DFT results

crystal & space group & method & remark & result & expt. \\
\hline
C2La2Mo & Pnma & r2SCAN & - & energy above the convex hull 34 meV per atom; cohesive energy 5.98 eV per atom; total DOS at the Fermi energy 0.51 per eV per atom; bare Sommerfeld coefficient 6.05 mJ/(mol K²); calculated density 6.63 g cm⁻³ & - \\
As4Cr & C2/c & r2SCAN & - & energy above the convex hull 59 meV per atom; cohesive energy 3.10 eV per atom; total DOS at the Fermi energy 0.37 per eV per atom; bare Sommerfeld coefficient 4.35 mJ/(mol K²); calculated density 5.79 g cm⁻³ & - \\
Ra2ZnPoO6 & Fm-3m & r2SCAN & - & energy above the convex hull 0.0 meV per atom; cohesive energy 4.27 eV per atom; total DOS at the Fermi energy 0.03 per eV per atom; bare Sommerfeld coefficient 0.8 mJ/(mol K²); calculated density 9.14 g cm⁻³; SOC-corrected formation energy -1.835 eV per atom & - \\
PdPt2W & P4/mmm & r2SCAN & - & energy above the convex hull 24 meV per atom; cohesive energy 6.11 eV per atom; total DOS at the Fermi energy 0.79 per eV per atom; bare Sommerfeld coefficient 7.44 mJ/(mol K²); calculated density 18.56 g cm⁻³; SOC-corrected formation energy -0.236 eV per atom & - \\
Hf2Pd2Zn3 & C2/m & r2SCAN & - & energy above the convex hull 22 meV per atom; cohesive energy 4.12 eV per atom; total DOS at the Fermi energy 0.42 per eV per atom; bare Sommerfeld coefficient 6.93 mJ/(mol K²); calculated density 11.04 g cm⁻³; SOC-corrected formation energy -0.500 eV per atom & - \\
FeNiSi4Y2 & Amm2 & r2SCAN & - & energy above the convex hull 51 meV per atom; cohesive energy 5.23 eV per atom; total DOS at the Fermi energy 0.42 per eV per atom; bare Sommerfeld coefficient 7.84 mJ/(mol K²); calculated density 5.12 g cm⁻³ & - \\
Rh5Sc4Ta & P4/mmm & r2SCAN & - & energy above the convex hull 49 meV per atom; cohesive energy 6.04 eV per atom; total DOS at the Fermi energy 0.54 per eV per atom; bare Sommerfeld coefficient 12.8 mJ/(mol K²); calculated density 8.82 g cm⁻³; SOC-corrected formation energy -0.915 eV per atom & - \\
Co2MnZn & Imm2 & r2SCAN & - & energy above the convex hull 41 meV per atom; cohesive energy 3.63 eV per atom; total DOS at the Fermi energy 0.41 per eV per atom; bare Sommerfeld coefficient 3.84 mJ/(mol K²); calculated density 8.08 g cm⁻³ & - \\
bilayer manganite Ca2LaMn2O7 & - & r2SCAN+U & - & energy above the convex hull 13 meV per atom; total DOS at the Fermi energy 0.07 per eV per atom; bare Sommerfeld coefficient 1.8 mJ/(mol K²); calculated density 5.16 g cm⁻³ & - \\
CsK2P2Pt3 & R-3m & r2SCAN+rVV10 & - & energy above the convex hull 5 meV per atom; cohesive energy 4.12 eV per atom; total DOS at the Fermi energy 0.60 per eV per atom; bare Sommerfeld coefficient 11.36 mJ/(mol K²); calculated density 7.44 g cm⁻³; SOC-corrected formation energy -0.583 eV per atom & - \\
Sc8P3Te4Se & R-3m & r2SCAN & - & energy above the convex hull 27 meV per atom; cohesive energy 4.96 eV per atom; total DOS at the Fermi energy 0.42 per eV per atom; bare Sommerfeld coefficient 15.8 mJ/(mol K²); calculated density 4.88 g cm⁻³; SOC-corrected formation energy -1.582 eV per atom & - \\
AlCo2Ni & I-4m2 & r2SCAN & - & energy above the convex hull 91 meV per atom; cohesive energy 4.67 eV per atom; total DOS at the Fermi energy 0.74 per eV per atom; bare Sommerfeld coefficient 6.96 mJ/(mol K²); calculated density 7.40 g cm⁻³ & - \\
AgErPb & P-62m & r2SCAN & 4f levels left out & energy above the convex hull 23 meV per atom; total DOS at the Fermi energy 0.13 per eV per atom; bare Sommerfeld coefficient 0.90 mJ/(mol K²); calculated density 11.13 g cm⁻³; SOC-corrected formation energy -0.465 eV per atom & - \\
Ba4Mn3O12Sc & R-3m & r2SCAN+U & - & energy above the convex hull 0.0 meV per atom; total DOS at the Fermi energy 0.45 per eV per atom; bare Sommerfeld coefficient 21.4 mJ/(mol K²); calculated density 5.94 g cm⁻³ & - \\
AuCe2P3 & Pnma & r2SCAN & - & energy above the convex hull 0.0 meV per atom; cohesive energy 4.82 eV per atom; total DOS at the Fermi energy 0.35 per eV per atom; bare Sommerfeld coefficient 4.92 mJ/(mol K²); calculated density 7.21 g cm⁻³; SOC-corrected formation energy -1.238 eV per atom & - \\
Co2Hf7Sn2 & Imm2 & r2SCAN & - & energy above the convex hull 111 meV per atom; cohesive energy 5.78 eV per atom; total DOS at the Fermi energy 0.80 per eV per atom; bare Sommerfeld coefficient 20.7 mJ/(mol K²); calculated density 11.9 g cm⁻³; SOC-corrected formation energy -0.283 eV per atom & - \\
FeGeV & Ima2 & r2SCAN & - & energy above the convex hull 56 meV per atom; cohesive energy 4.61 eV per atom; total DOS at the Fermi energy 0.62 per eV per atom; bare Sommerfeld coefficient 4.38 mJ/(mol K²); calculated density 7.51 g cm⁻³ & - \\
C2Sc2Ta & C2/c & r2SCAN & - & energy above the convex hull 0.0 meV per atom; cohesive energy 6.97 eV per atom; total DOS at the Fermi energy 0.32 per eV per atom; bare Sommerfeld coefficient 3.80 mJ/(mol K²); calculated density 6.73 g cm⁻³; SOC-corrected formation energy -0.723 eV per atom & - \\
BaRu2Ga2C & P4/mmm & r2SCAN & - & energy above the convex hull 29 meV per atom; cohesive energy 4.95 eV per atom; total DOS at the Fermi energy 0.26 per eV per atom; bare Sommerfeld coefficient 3.66 mJ/(mol K²); calculated density 7.82 g cm⁻³ & - \\
La2Ni9Sc & R-3m & r2SCAN & - & energy above the convex hull 53 meV per atom; cohesive energy 4.74 eV per atom; total DOS at the Fermi energy 0.66 per eV per atom; bare Sommerfeld coefficient 18.6 mJ/(mol K²); calculated density 8.19 g cm⁻³ & - \\
Ba2Pd4AuSn3 & P-4m2 & r2SCAN & - & energy above the convex hull 37 meV per atom; cohesive energy 4.06 eV per atom; total DOS at the Fermi energy 0.55 per eV per atom; bare Sommerfeld coefficient 12.9 mJ/(mol K²); calculated density 8.63 g cm⁻³; SOC-corrected formation energy -0.687 eV per atom & - \\
Lu2Zn17 & R-3m & r2SCAN & - & energy above the convex hull 0.0 meV per atom; cohesive energy 2.01 eV per atom; total DOS at the Fermi energy 0.21 per eV per atom; bare Sommerfeld coefficient 9.5 mJ/(mol K²); calculated density 8.43 g cm⁻³ & - \\
Ca4PdAl3 & Pmm2 & r2SCAN & - & energy above the convex hull 72 meV per atom; cohesive energy 3.28 eV per atom; total DOS at the Fermi energy 0.52 per eV per atom; bare Sommerfeld coefficient 9.84 mJ/(mol K²); calculated density 2.67 g cm⁻³ & - \\
GeNiRuV & I-4m2 & r2SCAN & - & energy above the convex hull 61 meV per atom; cohesive energy 5.19 eV per atom; total DOS at the Fermi energy 0.29 per eV per atom; bare Sommerfeld coefficient 2.72 mJ/(mol K²); calculated density 9.26 g cm⁻³ & - \\
Ag6Sb2Sr & P4/mmm & r2SCAN & - & energy above the convex hull 57 meV per atom; cohesive energy 2.91 eV per atom; total DOS at the Fermi energy 0.30 per eV per atom; bare Sommerfeld coefficient 6.39 mJ/(mol K²); calculated density 7.99 g cm⁻³; SOC-corrected formation energy -0.236 eV per atom & - \\
AgCa2Ga & Amm2 & r2SCAN & - & energy above the convex hull 46 meV per atom; cohesive energy 2.84 eV per atom; total DOS at the Fermi energy 0.83 per eV per atom; bare Sommerfeld coefficient 7.80 mJ/(mol K²); calculated density 4.06 g cm⁻³ & - \\
Fe7Nb2Ta4 & R-3m & r2SCAN & - & energy above the convex hull 3 meV per atom; cohesive energy 6.02 eV per atom; total DOS at the Fermi energy 0.79 per eV per atom; bare Sommerfeld coefficient 24.3 mJ/(mol K²); calculated density 11.57 g cm⁻³; SOC-corrected formation energy -0.075 eV per atom & - \\
CuFe2Rh & Cmmm & r2SCAN & - & energy above the convex hull 123 meV per atom; cohesive energy 4.69 eV per atom; total DOS at the Fermi energy 0.56 per eV per atom; bare Sommerfeld coefficient 5.32 mJ/(mol K²); calculated density 9.10 g cm⁻³ & - \\
PdSnSe & Pca21 & r2SCAN & - & energy above the convex hull 0.0 meV per atom; cohesive energy 3.82 eV per atom; total DOS at the Fermi energy 0.05 per eV per atom; bare Sommerfeld coefficient 0.36 mJ/(mol K²); calculated density 7.97 g cm⁻³; SOC-corrected formation energy -0.517 eV per atom & - \\
PuSe4ThTl2 & P2/m & r2SCAN+rVV10 & - & energy above the convex hull 74 meV per atom; cohesive energy 4.59 eV per atom; total DOS at the Fermi energy 0.24 per eV per atom; bare Sommerfeld coefficient 4.48 mJ/(mol K²); calculated density 8.21 g cm⁻³; SOC-corrected formation energy -1.333 eV per atom & - \\
Ni3S2Tl2 & R-3m & r2SCAN & - & energy above the convex hull 0.0 meV per atom; cohesive energy 3.77 eV per atom; total DOS at the Fermi energy 0.55 per eV per atom; bare Sommerfeld coefficient 9.03 mJ/(mol K²); calculated density 8.93 g cm⁻³; SOC-corrected formation energy -0.337 eV per atom & - \\
BaPt2Sb2 & C2/m & r2SCAN & - & energy above the convex hull 0.0 meV per atom; cohesive energy 4.60 eV per atom; total DOS at the Fermi energy 0.50 per eV per atom; bare Sommerfeld coefficient 5.85 mJ/(mol K²); calculated density 10.51 g cm⁻³; SOC-corrected formation energy -0.869 eV per atom & Sommerfeld coefficient = 8.6 mJ/(mol K²) (monoclinic variant of CaBe2Ge2 type, polycrystal) \\